CuIrY2 (No. 225) / r²SCAN / wavelength (dip in reflectance) 560 nm / reflectance (dip in reflectance) 36 %
L12 ScIr3 (Pm-3m) / r²SCAN / wavelength (dip in reflectance) 430 nm / reflectance (dip in reflectance) 44 %
V2LiO4 (No. 166) / r2SCAN+U / wavelength (dip in reflectance) 620 nm / reflectance (dip in reflectance) 4 %
Zn5Pt (No. 189) / r²SCAN / wavelength (dip in reflectance) 580 nm / reflectance (dip in reflectance) 51 %
GaAg2BaGe (No. 129) / r²SCAN / wavelength (dip in reflectance) 440 nm / reflectance (dip in reflectance) 31 %
AuZnO2 (No. 166) / r²SCAN / wavelength (dip in reflectance) 500 nm / reflectance (dip in reflectance) 7 %
SnSc3Li3Ge2 (No. 189) / r²SCAN / wavelength (dip in reflectance) 410 nm / reflectance (dip in reflectance) 46 %
AlPt2La (No. 194) / r²SCAN / wavelength (dip in reflectance) 530 nm / reflectance (dip in reflectance) 38 %
NbTa (No. 65) / r²SCAN / wavelength (dip in reflectance) 570 nm / reflectance (dip in reflectance) 44 %
Cu2SbTe2 (No. 194) / r2SCAN+rVV10 / wavelength (dip in reflectance) 570 nm / reflectance (dip in reflectance) 64 %
CaYNi2 (Amm2) / r²SCAN / wavelength (dip in reflectance) 550 nm / reflectance (dip in reflectance) 51 %
ZnLa2As4 (No. 119) / r²SCAN / wavelength (dip in reflectance) 520 nm / reflectance (dip in reflectance) 34 %